crystal	symmetry	system	theory	remark	result
CaAtCl	C2/m, #12	-	r²SCAN+rVV10	-	E_vac − E_CBM (monolayer) 2.35 eV; vertical distance between the top and bottom atoms of a layer 3.90 angstrom; stacking period per layer in the parent crystal 6.63 angstrom; shortest interlayer contact 4.02 angstrom
Hg3Tl2S4	C2/c, #15	-	r²SCAN+rVV10	-	shear elastic modulus 14.2 GPa; Young modulus 36.3 GPa; Poisson coefficient 0.28; volumetric mass density 8.26 g cm⁻³; bulk modulus under hydrostatic loading 25.7 GPa; universal elastic anisotropy index 0.91
YReB4	Pbam	-	r²SCAN	-	mean atomic volume 10.3 Å3/atom
Si–Al0.6Si0.4O1.7 interface	-	-	dielectric-dependent PBE0	a learned potential made the glass; this method failed its lab check	computed electronic band gap of the insulating layer 8.141 eV
CrK2RbF8	P2/m, #10	-	HSE06	-	computed E_g 3.38 eV
IrO2 (110) with a BaNb7O9 (001) overlayer	-	-	r²SCAN+rVV10	-	ideal work of separation (W_sep) 2.52 J m⁻²; closest atomic contact across the interface 1.90 angstrom; contact potential V_c -3.23 eV
Al3Pd2Fe	P4/mmm, #123	-	r²SCAN	-	maximum on-site magnetic moment 1.56 μB; magnetization 0.00 T; absolute spin polarisation at the Fermi level 0.00 %; lowest energy among non-FM spin configurations, referenced to FM -204 meV per magnetic atom
IrMnSi	P-62m, #189	-	r²SCAN	-	CIE L* 74; a* coordinate in CIELAB color space 1; b* 4; chroma (C*_ab) 4
Al3PdNi2Zr3	P-62m, #189	-	r²SCAN	-	mean atomic volume 16.5 Å3/atom
MnV electrode on HfO2	-	-	r²SCAN	a learned potential made the glass; this method failed a lab check: effective work function on HfO₂	effective work function of the metal on the dielectric 3.839 eV
Pd4MgLa2P3	P-4m2, #115	-	r²SCAN	-	reflectance at 450 nm 44 %; reflectance at 550 nm 41 %; reflectance at 633 nm 46 %; reflectance at 650 nm 47 %
NpHgRb2Br6	R-3, #148	-	r²SCAN+rVV10	-	ΔE_hull 113 meV atom⁻¹; cohesive energy 3.22 eV per atom; volumetric mass density 4.81 g cm⁻³; spin-orbit-corrected formation energy per atom -1.589 eV per atom
UIn2KCl8	P2/m, #10	-	r²SCAN+rVV10	-	electron mass 13° off the [101] direction 2.5 mₑ; electron effective mass along [10−1] 5.5 mₑ
ScTi2Cu4	I4/mmm	(101) surface, ending in Cu over Ti	r²SCAN	-	surface energy γ 2.04 J m⁻²
ScHfCoCu	F-43m	-	r²SCAN	-	mean Bader basin volume V_Bader of Sc 10.7 Å^3; mean Bader basin volume V_Bader of Hf 15.5 Å^3; mean Bader basin volume V_Bader of Co 20.0 Å^3; mean Bader basin volume V_Bader of Cu 18.7 Å^3
Ba5Sr2Au2	P-3m1	-	r²SCAN	-	density of states at the Fermi level 0.97 per eV per atom